Computed values

Q: What does r2SCAN give for Sn3Ru2Sr [Cmcm]?
A: The formation enthalpy is -0.3 eV per atom.

Q: What does r2SCAN give for CuNiBa6 [P-31c]?
A: The formation enthalpy is 0.0 eV per atom.

Q: What does rev-vdW-DF2 give for BiSnSbTe4 [R3m]?
A: The formation enthalpy is -0.2 eV per atom.

Task: estimate the AM05 result for Ag3NO4 [P-43m].
Answer: formation enthalpy 0.0 eV per atom